DFT results

| Compound | Symmetry | Functional | Cell volume V (hexagonal axes) [Å³] | Number of formula units Z | Volume per atom [Å³] |
|---|---|---|---|---|---|
| Ag₃AsS₃ | R3c, #161 | r2SCAN meta-GGA | 909.7 | 6 | 21.66 |